Computed values

r2SCAN+rVV10 predicts that Ga4GeBi2Se (I-42m, no. 121) has a cell volume V of 439.0 Å³ and a number of formula units Z of 2.

DFT-PBEsol gives La2GaAl2Si3 (Pm, no. 6) a cell volume V of 160.5 Å³ and a number of atoms in the cell of 8.

DFT-r2SCAN gives KSi2As3 (C2/c, no. 15) a cell volume V (Z = 16) of 2439 Å³.

PET-OMAD-S (machine-learned potential) predicts that NiAs-type IrSn (P63/mmc) has a cell volume V of 76.64 Å³, a number of formula units Z of 2 and a volume per atom of 19.16 Å³.

OFR2 gives YSb (P4/mmm, no. 123) a cell volume V of 53.31 Å³, a number of formula units Z of 1 and a volume per atom of 26.65 Å³.

revPBE predicts that TlCu4Se3 (P4/mmm, no. 123) has a cell volume V (8 atoms) of 166.0 Å³.

r2SCAN+SOC gives Ta3Nb2Au (Cmmm, no. 65) a cell volume V of 212.0 Å³, a number of atoms in the cell of 12 and a volume per atom of 17.67 Å³.

r2SCAN+rVV10 gives CsRbAuCl (R3m, no. 160) a cell volume V (hexagonal axes) of 484.2 Å³, a number of formula units Z of 3 and a volume per atom of 40.35 Å³.

DFT-PBEsol gives LiFeAlH6 (P6_3, no. 173) a cell volume V (18 atoms) of 129.6 Å³.

DFT-PBE gives NiAs-type BaO (P63/mmc) a cell volume V of 83.56 Å³, a number of atoms in the cell of 4 and a volume per atom of 20.89 Å³.

DFT-r2SCAN predicts that Pr2Ni2Tl (Cmmm, no. 65) has a cell volume V of 227.0 Å³ and a number of formula units Z of 2.

HSE06+D3 gives GaSbSe3 (Pnma, no. 62) a cell volume V (Z = 4) of 485.4 Å³.